Simulation summary

Within r2SCAN+rVV10 with HSE06 band edges, Te vacancy in Cu2GaAlTe4 [I-4] (in the growth that favours it most) (remark: further charges may be stable) is found to have an E_form at the VBM (q = -4) of 8.11 eV.

An O vacancy in (H3O)LiSO4 [Pna2_1, No. 33] (Wyckoff 4a (0.01, 0.3, 0.47), at the chemical potential limit that most favors the defect) was studied in r2SCAN with HSE06 band edges (remark: further charges may be stable), where its E_form at the VBM (q = +2) equals -3.75 eV and its E_form at the VBM (q = 0) equals 1.94 eV.